Calculated properties

## TiV3Cr8 [P-4m2]
PET-OMat-S (machine-learned potential) results
c<sub>44</sub>: 76.24 GPa
ν (Hill average): 0.352
longitudinal sound speed in the polycrystalline material: 6.618 km/s
polycrystalline transverse sound velocity: 3.163 km/s
θ<sub>D</sub>^el: 453.2 K

## Ti<sub>2</sub>VC<sub>2</sub>Si [P-6m2, no. 187]
PET-MAD-S 1.6 (machine-learned potential) results
c<sub>44</sub>: 166.6 GPa
ν (Hill average): 0.236
longitudinal sound speed in the polycrystalline material: 8.376 km/s
polycrystalline transverse sound velocity: 4.923 km/s
θ<sub>D</sub>^el: 720.5 K

## Pd<sub>6</sub>AuCu [P4/mmm, no. 123]
PET-MAD-S 1.6 (machine-learned potential) results
c<sub>44</sub>: 60.52 GPa
ν (Hill average): 0.377
longitudinal sound speed in the polycrystalline material: 4.177 km/s
polycrystalline transverse sound velocity: 1.859 km/s
θ<sub>D</sub>^el: 253.8 K

## Mn<sub>3</sub>NbZn<sub>8</sub> [P3m1, no. 156]
PET-OMat-S (machine-learned potential) results
c<sub>44</sub>: 44.94 GPa
ν (Hill average): 0.253
longitudinal sound speed in the polycrystalline material: 4.651 km/s
polycrystalline transverse sound velocity: 2.675 km/s
θ<sub>D</sub>^el: 361.5 K

## Fe<sub>3</sub>Co<sub>2</sub>Ni [P-3m1, no. 164]
MACE-MPA-0 (machine-learned potential) results
c<sub>44</sub>: 68.04 GPa
ν (Hill average): 0.321
longitudinal sound speed in the polycrystalline material: 6.015 km/s
polycrystalline transverse sound velocity: 3.091 km/s
θ<sub>D</sub>^el: 454.1 K

## Ni6Ge2Si [P-6]
MACE-MPA-0 (machine-learned potential) results
c<sub>44</sub>: 91.56 GPa
ν (Hill average): 0.332
longitudinal sound speed in the polycrystalline material: 5.733 km/s
polycrystalline transverse sound velocity: 2.873 km/s
θ<sub>D</sub>^el: 423.4 K

## HfNbAg [P4/nmm, no. 129]
PET-OMat-S (machine-learned potential) results
c<sub>44</sub>: 49.81 GPa
ν (Hill average): 0.333
longitudinal sound speed in the polycrystalline material: 4.123 km/s
polycrystalline transverse sound velocity: 2.064 km/s
θ<sub>D</sub>^el: 257.7 K

## Fe6Ga2B [P-62m]
PET-OMat-S (machine-learned potential) results
c<sub>44</sub>: 97.88 GPa
ν (Hill average): 0.280
longitudinal sound speed in the polycrystalline material: 5.423 km/s
polycrystalline transverse sound velocity: 2.996 km/s
θ<sub>D</sub>^el: 440.0 K

## GaAl<sub>4</sub>PAs<sub>4</sub> [R3m, no. 160]
MACE-MPA-0 (machine-learned potential) results
c<sub>44</sub>: 32.10 GPa
ν (Hill average): 0.307
empirically estimated Vickers hardness: 5.533 GPa
longitudinal sound speed in the polycrystalline material: 5.972 km/s
polycrystalline transverse sound velocity: 3.149 km/s
θ<sub>D</sub>^el: 369.4 K

## Fe<sub>3</sub>Al<sub>2</sub>Sn [P-3m1, no. 164]
GGA-PBEsol results
c<sub>44</sub>: 93.84 GPa
ν (Hill average): 0.269
longitudinal sound speed in the polycrystalline material: 6.565 km/s
polycrystalline transverse sound velocity: 3.693 km/s
θ<sub>D</sub>^el: 527.0 K

## CuAu-type CuInS<sub>2</sub>
BEEF-vdW results
c<sub>44</sub>: 33.02 GPa
ν (Hill average): 0.322
longitudinal sound speed in the polycrystalline material: 4.529 km/s
polycrystalline transverse sound velocity: 2.321 km/s
θ<sub>D</sub>^el: 274.9 K
lab value: CuInS2 (chalcopyrite, I-42d): Debye temperature = 264 K

## MgZn5S3Te3 [P3m1]
MACE-MPA-0 (machine-learned potential) results
c<sub>44</sub>: 10.70 GPa
ν (Hill average): 0.369
longitudinal sound speed in the polycrystalline material: 3.670 km/s
polycrystalline transverse sound velocity: 1.669 km/s
θ<sub>D</sub>^el: 190.4 K